We ran LDA on IrPdCuAl (F-43m) and found that its unit cell volume is 207.3 Å³, its number of atoms in the cell is 16 and its volume per atom is 12.96 Å³.
We ran r2SCAN on InAuZr (P-62m) and found that its unit cell volume (Z = 3) is 185.9 Å³.
When Ba3IrO6 (R-3) is calculated with r2SCAN, the unit cell volume (hexagonal axes, 30 atoms) is 530.7 Å³.
We ran r2SCAN on Ni5CaSi3 (P4/mmm) and found that its unit cell volume is 117.0 Å³, its number of atoms in the cell is 9 and its volume per atom is 13.00 Å³.
We ran PBEsol on YLi3Sb2 (P-3m1) and found that its unit cell volume (6 atoms) is 123.2 Å³ and its volume per atom is 20.53 Å³.
When ilmenite-type NbNaO3 is calculated with r2SCAN+D3(BJ), the unit cell volume (hexagonal axes, Z = 6) is 377.7 Å³.
We ran r2SCAN on GaCrV2 (F-43m) and found that its unit cell volume is 223.5 Å³ and its number of formula units Z is 4.
When Nb3Ca2Ge4 (Pnma) is calculated with r2SCAN, the unit cell volume (Z = 4) is 693.0 Å³.
When GaNaO2 (R-3m) is calculated with PBE+U, the unit cell volume (hexagonal axes) is 129.9 Å³ and the number of atoms in the cell is 12.
We ran MACE-MPA-0 (machine-learned potential) on ZrHfSrBaO6 (P4/nmm) and found that its unit cell volume is 296.4 Å³, its number of formula units Z is 2 and its volume per atom is 14.82 Å³.
We ran HSE06+D3 on SnSb2F12 (Pa-3) and found that its unit cell volume is 889.8 Å³, its number of formula units Z is 4 and its volume per atom is 14.83 Å³.
When α-cristobalite SiO2 (P41212) is calculated with r2SCAN, the unit cell volume (12 atoms) is 172.7 Å³ and the volume per atom is 14.39 Å³.
When spinel ZnGa2O4 (Fd-3m) is calculated with MACE-MPA-0 (machine-learned potential), the unit cell volume (Z = 8) is 605.6 Å³ and the volume per atom is 10.81 Å³.
We ran PET-MAD-S 1.6 (machine-learned potential) on Sn2Ta6As (P-62m) and found that its unit cell volume is 165.1 Å³ and its number of atoms in the cell is 9.
When Cd2Ge2P3As (C2) is calculated with PBEsol, the unit cell volume (16 atoms) is 364.5 Å³ and the volume per atom is 22.78 Å³.
We ran PET-OMAD-S (machine-learned potential) on Al3Ga4P3Sb4 (R3m) and found that its unit cell volume (hexagonal axes, Z = 3) is 1046 Å³.
We ran r2SCAN0 on BeCsAsO4 (Pna21) and found that its unit cell volume (Z = 4) is 423.6 Å³ and its volume per atom is 15.13 Å³.
When NaLaMn2F8 (I422) is calculated with PBE+U, the unit cell volume (24 atoms) is 339.8 Å³.
When K2PdSSe (Cm) is calculated with r2SCAN, the unit cell volume is 1027 Å³ and the number of atoms in the cell is 40.
We ran PBE on high-temperature clinoenstatite (MgSiO3) (C2/c) and found that its unit cell volume is 421.2 Å³ and its number of atoms in the cell is 40.
We ran PBEsol+D3(BJ) on Pb3CaI8 (P-3m1) and found that its unit cell volume (Z = 1) is 446.1 Å³.
When Al3B2As5 (Imm2) is calculated with WC, the unit cell volume (20 atoms) is 377.6 Å³ and the volume per atom is 18.88 Å³.
When Au3RuP3 (P21) is calculated with r2SCAN+rVV10, the unit cell volume is 905.5 Å³ and the number of formula units Z is 8.
We ran r2SCAN on ZrHfB2 (R3m) and found that its unit cell volume (hexagonal axes) is 162.6 Å³ and its number of formula units Z is 3.